First-principles data

Experimentally, Rb2FeF5 (Pnma) has a Curie-Weiss temperature of -125 K (Curie-Weiss fit above 220 K). r²SCAN+U predicts that Rb$_{2}$FeF$_{5}$ (space group Pnma, no. 62) has a mean field temperature of 125 K, a Curie Weiss temperature of -128 K, a magnon bandwidth of 13 meV, a fastest magnon speed of 5.6 km/s and a slowest magnon speed of 0.46 km/s.
r²SCAN with HSE06 band edges predicts that C on N's site in Zn4P6ON12 (space group I-43m) has an emission width at 300 K (hole capture at charge -1) of 0.64 eV.